Computed values

With r2SCAN, we obtain for Ta3Cr2Ru (P4/mmm) a plasma frequency ωp of 4.84 eV, an rms Fermi velocity ⟨v_F²⟩^(1/2) of 5.57 ×10⁵ m/s, a λ × ρ0 of 12.6 ×10⁻¹⁶ Ω m², a min. plasma freq. of 4.24 eV, a highest plasma frequency ωp in any direction of 5.11 eV and a ρλ along the most favorable axis of 11.1 ×10⁻¹⁶ Ω m².
Calculations on Mg3ZnSi2O8 (Cm) with HSE06+BSE yield an electron–hole binding energy of the lowest direct excitonic state of 0.672 eV and a n(589 nm) with excitonic effects of 1.852.
Calculations on Fe2CoGaC (C2/m) with r2SCAN yield an average Bader volume of Fe of 10.6 Å³, an average Bader volume of Co of 11.0 Å³, an average Bader volume of Ga of 14.3 Å³ and an average Bader volume of C of 8.6 Å³.
With r2SCAN + spin-orbit coupling, we obtain for valence-band holes in Cu₂InGaSe₄ (I-42m) (remark: The undoped crystal's own electrons and holes change the coefficient by 10 μV/K or more up to 10¹⁹ per cm³ at 300 K, up to 10¹⁹ at 600 K and up to 10²⁰ at 900 K, and the second set's often at heavier doping and lower temperature too. Those values, of which some even have their sign reversed, hang on the gap, and on giving electrons and holes the same relaxation time. r2SCAN usually makes a gap too narrow. HSE06 gives these bands a gap of 0.78 eV) a S (600 K, doping 1e+18 cm⁻³) of -70 μV K⁻¹, a S (600 K, doping 1e+19 cm⁻³) of 118 μV K⁻¹, a S (600 K, doping 1e+20 cm⁻³) of 260 μV K⁻¹ and a S (600 K, doping 1e+21 cm⁻³) of 118 μV K⁻¹.
Calculations on CTe₂ (Ibam) with HSE06+D3(BJ) yield a G_Hill of 8.10 GPa, an isotropic Young's modulus in the Voigt–Reuss–Hill (VRH) scheme of 18.73 GPa and a Hill-averaged Poisson ratio of 0.157.
Calculations on Mg7NiSi4O16 (P-1) (at 300 K) with r2SCAN+U yield an a-axis lattice thermal conductivity of a single 100 nm grain of 8.4 W m⁻¹ K⁻¹, a phonon thermal conductivity in the b direction inside one 100 nm grain of 7.5 W m⁻¹ K⁻¹ and a κL ∥ c (within one 100 nm grain) of 3.8 W m⁻¹ K⁻¹.
With r2SCAN, we obtain for InAlAs₂ (Amm2) an a-axis lattice constant of 16.07 Å, a b-axis lattice constant of 5.306 Å and a c-axis length of 5.972 Å.
With r2SCAN+rVV10, we obtain for BiCuP2Se6 (R-3) (at 300 K) a median phonon group velocity (heat-carrying modes, minimum-κ direction) of 1.3 km/s and a median lifetime of phonons carrying heat along the worst-conducting direction of 27 ps.
With r2SCAN+rVV10 with HSE06 band edges, we obtain for Al_Mg in MgCdSn₂As₄ (I-4) (in the growth that favours it most) (remark: further charges may be stable) a defect formation energy at the valence band maximum (q = +1) of -0.39 eV and a defect formation energy at the valence band maximum (q = 0) of 0.44 eV.
Calculations on Zn on Ga's site in MgGa2O4 (P4122) (site 4c at 0.25 0.25 0.38) with r2SCAN with HSE06 band edges (remark: further charges may be stable) yield a no. of unpaired electrons for defect charge 0 of 1 and a no. of unpaired electrons for defect charge -1 of 0.00.
With r2SCAN, we obtain for Cu₂InBSe₄ (I-4) a calculated minimum direct energy gap of 0.97 eV.
With r2SCAN+rVV10, we obtain for Rb2InGe4As7 (Cm) (remark: without scattering by electrons) a lattice thermal conductivity along the a axis at 300 K from the Boltzmann transport equation with r2SCAN of 0.38 W m⁻¹ K⁻¹, a b-axis κl at T = 300 K obtained by solving the BTE with the r²SCAN functional of 3.28 W m⁻¹ K⁻¹, a r2SCAN BTE lattice thermal conductivity along c at 300 K of 0.94 W m⁻¹ K⁻¹, a mean κ_lat at 300 K with no phonon–isotope scattering (r2SCAN phonon BTE) of 1.56 W m⁻¹ K⁻¹ and a largest eigenvalue of κ_lat (r2SCAN, phonon BTE, T = 300 K) of 3.28 W m⁻¹ K⁻¹.